[r2SCAN+D3(BJ)] ordered GaTe0.5S0.5 (R3m, no. 160): unit cell volume (hexagonal axes) = 310.1 Å³, number of atoms in the cell = 12
[DFT-r2SCAN] cubic perovskite BaTiO3: unit cell volume = 63.71 Å³, number of formula units Z = 1
[DFT-r2SCAN] BaScPuO6 (P-31c, no. 163): unit cell volume = 299.0 Å³, number of atoms in the cell = 18
[PET-OMat-S (machine-learned potential)] Mg2HgZn2Te5 (R3m): unit cell volume (hexagonal axes) = 988.5 Å³, number of formula units Z = 3
[DFT (LDA)] ordered Zn0.75Cd0.25O (Pmmm, no. 47): unit cell volume = 80.87 Å³, number of atoms in the cell = 8, volume per atom = 10.11 Å³
[rVV10] TaPtSe2Te2 (P-3m1, no. 164): unit cell volume = 151.9 Å³, number of atoms in the cell = 6
[DFT-r2SCAN] Hf4C3N (Pm-3m, no. 221): unit cell volume (Z = 1) = 98.08 Å³
[PET-OMat-S (machine-learned potential)] NiW3B4 (Cm, no. 8): unit cell volume = 161.6 Å³, number of atoms in the cell = 16
[MACE-MPA-0 (machine-learned potential)] AgMgInTe3 (Cm, no. 8): unit cell volume = 419.4 Å³, number of atoms in the cell = 12, volume per atom = 34.95 Å³
[DFT-PBEsol] IrCoSi4 (R-3m, no. 166): unit cell volume (hexagonal axes, Z = 3) = 249.2 Å³
[PET-MAD (a learned potential that was trained on r2SCAN), at its own relaxed structure and not DFT's] α-quartz GeO2 (P3121, no. 152): unit cell volume = 123.1 Å³, number of atoms in the cell = 9
[DFT-PBEsol] K2MgBr2I2 (I4/mmm, no. 139): unit cell volume = 486.1 Å³, number of formula units Z = 2
[PET-OMat-S (machine-learned potential)] Zr4Ag (I4/mmm, no. 139): unit cell volume = 220.5 Å³, number of formula units Z = 2
[DFT-PBEsol] PdRh2PtAg2 (C2/m, no. 12): unit cell volume (24 atoms) = 357.3 Å³
[MACE-MPA-0+D3(BJ) (machine-learned potential)] RbBe4As3 (P4/mmm, no. 123): unit cell volume = 136.9 Å³, number of atoms in the cell = 8
[DFT-r2SCAN] LaCuPb (P63mc, no. 186): unit cell volume (Z = 2) = 152.8 Å³
[DFT-r2SCAN] SrPd2GaAl (P4/nmm, no. 129): unit cell volume (Z = 2) = 199.4 Å³, volume per atom = 19.94 Å³
[DFT-PBEsol] SnSiO3 (Cmcm): unit cell volume = 227.1 Å³, number of atoms in the cell = 20
[DFT-PBE] BaSnO3 (P63/mmc, no. 194): unit cell volume = 170.0 Å³, number of formula units Z = 2
[DFT (LDA)] Ta4Mo3 (P6/mmm, no. 191): unit cell volume (Z = 1) = 117.8 Å³
[DFT-r2SCAN] Fe5Co4 (I4/mmm, no. 139): unit cell volume = 206.3 Å³, number of atoms in the cell = 18
[PBE0-1/3+SOC] Ge3Sn2SeTe4 (I4mm): unit cell volume (20 atoms) = 572.4 Å³, volume per atom = 28.62 Å³
[DFT-HSE06] Al2S3 (Cmc21, no. 36): unit cell volume (Z = 4) = 449.2 Å³
[DFT-r2SCAN] PrNiH4 (Cmcm): unit cell volume (24 atoms) = 218.6 Å³, volume per atom = 9.110 Å³
[rev-vdW-DF2] BiSb2TeBr (R3m): unit cell volume (hexagonal axes, 15 atoms) = 511.8 Å³, volume per atom = 34.12 Å³
[DFT-r2SCAN] Rb4NbInP4 (I222): unit cell volume = 653.8 Å³, number of formula units Z = 2
[DFT-r2SCAN] Bi2Ge2O7 (C2/m): unit cell volume (22 atoms) = 324.5 Å³
[DFT-r2SCAN] AcPdPtO6 (P-31c, no. 163): unit cell volume = 254.7 Å³, number of formula units Z = 2, volume per atom = 14.15 Å³
[r2SCAN+rVV10] CaMgBi (I4/mmm, no. 139): unit cell volume (Z = 4) = 334.2 Å³
[DFT-r2SCAN] Zr5Sn3C (P63/mcm, no. 193): unit cell volume = 364.3 Å³, number of formula units Z = 2, volume per atom = 20.24 Å³
[PBE+U] EuCu9Sn4 (I4/mcm, no. 140): unit cell volume (56 atoms) = 952.0 Å³
[vdW-DF2] HfSnS3Te (P3m1, no. 156): unit cell volume = 168.5 Å³, number of formula units Z = 1